| Crystal | Space group | Functional | Remark | Result |
|---|---|---|---|---|
| La2BiAlO6 | I4/m | PET-OMat-S (machine-learned potential) | - | unit cell volume (20 atoms) 278.8 Å³ |
| Ag2CaBr4 | C2/m | DFT (PBEsol) | - | unit cell volume 403.6 Å³; number of atoms in the cell 14 |
| Ag2InGaSe4 | #82 | r2SCAN meta-GGA | - | unit cell volume (16 atoms) 423.1 Å³ |
| CaMg | Pm-3m | r2SCAN meta-GGA | - | unit cell volume (Z = 1) 62.68 Å³ |
| HfNbCN | #123 | DFT (PBEsol) | - | unit cell volume 44.82 Å³; number of formula units Z 1 |
| Ti4Co7Ge6 | #229 | MACE-MPA-0 (machine-learned potential) | - | unit cell volume 450.3 Å³; number of atoms in the cell 34 |
| Cs2LiGaF6 | P-3m1 | r2SCAN meta-GGA | - | unit cell volume 169.7 Å³; number of atoms in the cell 10 |
| NdGaGe2O7 | P21/c | r2SCAN meta-GGA | - | unit cell volume (44 atoms) 547.8 Å³ |
| Sn5Ge4 | #164 | r2SCAN meta-GGA | - | unit cell volume 531.5 Å³; number of atoms in the cell 18 |
| Al2PAs | P3m1 | DFT (PBE) | - | unit cell volume (4 atoms) 88.83 Å³ |
| NiAu5Sn6 | R-3 | r2SCAN+rVV10 | - | unit cell volume (hexagonal axes, Z = 3) 774.3 Å³ |
| W3NbS5Se3 | #156 | rev-vdW-DF2 | - | unit cell volume 230.4 Å³; number of atoms in the cell 12 |
| Sr4RhAg3 | #166 | r2SCAN meta-GGA | - | unit cell volume (hexagonal axes, Z = 3) 667.0 Å³ |
| zinc-blende GaAs | F-43m | SevenNet-0 (machine-learned potential) | - | unit cell volume (Z = 4) 190.2 Å³ |
| Gd3NiSb3 | #44 | r2SCAN meta-GGA | - | unit cell volume 378.0 Å³; number of formula units Z 2; volume per atom 27.00 Å³ |
| Ca2TiPbO6 | #123 | SevenNet-0 (machine-learned potential) | - | unit cell volume (10 atoms) 135.2 Å³; volume per atom 13.52 Å³ |
| In2Al3P2Sb3 | #160 | HSE06 hybrid DFT | - | unit cell volume (hexagonal axes, 30 atoms) 832.0 Å³; volume per atom 27.73 Å³ |
| chalcopyrite GaAlP2 | - | r2SCAN meta-GGA | - | unit cell volume (16 atoms) 326.7 Å³ |
| MnCo4Al3 | #166 | SevenNet-0 (machine-learned potential) | - | unit cell volume (hexagonal axes) 276.6 Å³; number of atoms in the cell 24 |
| W7Si | #69 | DFT (PBEsol) | doubtful: it relaxed to a cell whose proportions differ from the given one's by over 8% | unit cell volume (Z = 4) 488.6 Å³; volume per atom 15.27 Å³ |
| HfN | P63/mmc | DFT (PBE) | - | unit cell volume 46.73 Å³; number of atoms in the cell 4; volume per atom 11.68 Å³ |
| Zr2N2Te | #194 | revTPSS | - | unit cell volume 166.4 Å³; number of atoms in the cell 10 |
| Tl-2212 (Ba2CaCu2Tl2O8) | - | r2SCAN meta-GGA | - | unit cell volume 443.8 Å³; number of atoms in the cell 30 |
| Ba2NiF6 | #139 | r2SCAN meta-GGA | - | unit cell volume (Z = 2) 267.3 Å³ |